Computed values

I41/a SrWO4(001) on I4/mmm K2HgO2(001); r²SCAN+rVV10 with HSE06 band edges; hole barrier from SrWO$_4$ into K$_2$HgO$_2$: -2.21 eV; electron barrier from K$_2$HgO$_2$ into SrWO$_4$: 0.45 eV
Pbca PdS2(001) on I4/mmm Ba4As2O(001); r²SCAN+rVV10 with HSE06 band edges; hole barrier from PdS$_2$ into Ba$_4$As$_2$O: -0.54 eV; electron barrier from Ba$_4$As$_2$O into PdS$_2$: -0.77 eV